DFT-r2SCAN gives orthorhombic MnIr4Ga3 (space group Pmmm) a transport spin polarization (negative if minority spins dominate) of 0.00 %, a minimum plasma energy ħω_p over all directions of 2.77 eV, a maximum plasma frequency over all directions of 4.36 eV, a resistivity scaling figure of merit ρ0 × λ of 24.6 10⁻¹⁶ Ω m², a ρλ figure of merit along the optimum axis of 15.6 10⁻¹⁶ Ω m² and a resistivity scaling figure of merit ρ0 × λ (worst axis) of 37.7 10⁻¹⁶ Ω m².

DFT-r2SCAN predicts that tetragonal TiNbGe (space group I4/mmm) has a product of resistivity and electron mean free path along the least favourable axis of 16.0 ×10⁻¹⁶ Ω m².